{"compound": "PdTeI₂", "space_group": "P1̄", "method": "r2SCAN+rVV10", "elastic modulus c45 [GPa]": 0.0, "elastic modulus c46 [GPa]": 3.8, "elastic modulus c56 [GPa]": -4.7}